[DFT (r2SCAN)] ZrTi2Ir3 in P4/mmm, #123: unscreened plasma frequency = 3.65 eV, Fermi velocity vF (rms) = 3.94 ×10⁵ m/s, interconnect figure of merit ρλ = 16.6 ×10⁻¹⁶ Ω m², lowest Drude plasma frequency = 2.03 eV, max. plasma freq. = 4.23 eV, product of resistivity and electron mean free path along the most favourable axis = 12.8 ×10⁻¹⁶ Ω m²
[DFT (r2SCAN)] La3U2Tc4 in C2/m, #12: unscreened plasma frequency = 2.02 eV, Fermi velocity vF (rms) = 1.98 ×10⁵ m/s, interconnect figure of merit ρλ = 26.2 ×10⁻¹⁶ Ω m², lowest Drude plasma frequency = 1.69 eV, max. plasma freq. = 2.37 eV, product of resistivity and electron mean free path along the most favourable axis = 20.0 ×10⁻¹⁶ Ω m²
[DFT (r2SCAN)] NiSi3P2 in P1: unscreened plasma frequency = 0.83 eV, Fermi velocity vF (rms) = 3.56 ×10⁵ m/s, interconnect figure of merit ρλ = 264 ×10⁻¹⁶ Ω m², lowest Drude plasma frequency = 0.59 eV, max. plasma freq. = 0.97 eV, product of resistivity and electron mean free path along the most favourable axis = 210 ×10⁻¹⁶ Ω m²
[r²SCAN+rVV10] Rb2Pd2NpSe4 in C2/m, #12: unscreened plasma frequency = 1.57 eV, Fermi velocity vF (rms) = 2.57 ×10⁵ m/s, interconnect figure of merit ρλ = 53.0 ×10⁻¹⁶ Ω m², lowest Drude plasma frequency = 0.23 eV, max. plasma freq. = 2.61 eV, product of resistivity and electron mean free path along the most favourable axis = 19.2 ×10⁻¹⁶ Ω m²
[DFT (r2SCAN)] LuFe6Sn6 in P6/mmm: unscreened plasma frequency = 2.47 eV, Fermi velocity vF (rms) = 3.10 ×10⁵ m/s, interconnect figure of merit ρλ = 26.9 ×10⁻¹⁶ Ω m², lowest Drude plasma frequency = 2.30 eV, max. plasma freq. = 2.77 eV, product of resistivity and electron mean free path along the most favourable axis = 25.1 ×10⁻¹⁶ Ω m²
[r²SCAN+rVV10] Ba3Pd2Sb3 in Cmcm, #63: unscreened plasma frequency = 1.98 eV, Fermi velocity vF (rms) = 4.75 ×10⁵ m/s, interconnect figure of merit ρλ = 62.2 ×10⁻¹⁶ Ω m², lowest Drude plasma frequency = 0.44 eV, max. plasma freq. = 3.14 eV, product of resistivity and electron mean free path along the most favourable axis = 25.8 ×10⁻¹⁶ Ω m²
[DFT (r2SCAN)] Sc2PdSi3 in Fmmm, #69: unscreened plasma frequency = 3.29 eV, Fermi velocity vF (rms) = 3.98 ×10⁵ m/s, interconnect figure of merit ρλ = 19.0 ×10⁻¹⁶ Ω m², lowest Drude plasma frequency = 3.14 eV, max. plasma freq. = 3.52 eV, product of resistivity and electron mean free path along the most favourable axis = 16.5 ×10⁻¹⁶ Ω m²
[DFT (r2SCAN)] La3RuCu in P-1, #2: unscreened plasma frequency = 2.41 eV, Fermi velocity vF (rms) = 3.00 ×10⁵ m/s, interconnect figure of merit ρλ = 27.1 ×10⁻¹⁶ Ω m², lowest Drude plasma frequency = 2.00 eV, max. plasma freq. = 2.75 eV, product of resistivity and electron mean free path along the most favourable axis = 21.4 ×10⁻¹⁶ Ω m²
[DFT (r2SCAN)] PdPt2Bi in Imma, #74: unscreened plasma frequency = 3.34 eV, Fermi velocity vF (rms) = 3.51 ×10⁵ m/s, interconnect figure of merit ρλ = 17.6 ×10⁻¹⁶ Ω m², lowest Drude plasma frequency = 2.99 eV, max. plasma freq. = 3.64 eV, product of resistivity and electron mean free path along the most favourable axis = 17.4 ×10⁻¹⁶ Ω m²
[DFT (r2SCAN)] ordered SrMg0.5Zn0.5 in P4/mmm, #123: unscreened plasma frequency = 4.29 eV, Fermi velocity vF (rms) = 5.58 ×10⁵ m/s, interconnect figure of merit ρλ = 16.4 ×10⁻¹⁶ Ω m², lowest Drude plasma frequency = 4.16 eV, max. plasma freq. = 4.36 eV, product of resistivity and electron mean free path along the most favourable axis = 16.2 ×10⁻¹⁶ Ω m²
[DFT (r2SCAN)] Cu5Sn in F-43m, #216: unscreened plasma frequency = 6.93 eV, Fermi velocity vF (rms) = 7.76 ×10⁵ m/s, interconnect figure of merit ρλ = 8.59 ×10⁻¹⁶ Ω m²
[DFT (r2SCAN)] Sc2CoZn3 in R-3m, #166: unscreened plasma frequency = 4.37 eV, Fermi velocity vF (rms) = 4.64 ×10⁵ m/s, interconnect figure of merit ρλ = 12.7 ×10⁻¹⁶ Ω m², lowest Drude plasma frequency = 3.69 eV, max. plasma freq. = 4.67 eV, product of resistivity and electron mean free path along the most favourable axis = 11.1 ×10⁻¹⁶ Ω m²